{"formula": "InNbBr6", "sg": "P312", "xc": "r²SCAN+rVV10", "volume of the unit cell (Z = 1) [Å³]": 252.5, "volume per atom [Å³]": 31.56}
{"formula": "Hf4Ru3Pd", "sg": "Pmmm", "xc": "r2SCAN", "conventional cell volume (Z = 1) [Å³]": 137.2}
{"formula": "La2GaSi", "sg": "P21/m", "xc": "r2SCAN", "unit cell volume (8 atoms) [Å³]": 215.7}
{"formula": "MoPt5", "sg": "Cmmm", "xc": "r2SCAN", "unit cell volume (12 atoms) [Å³]": 183.1, "volume per atom [Å³]": 15.26}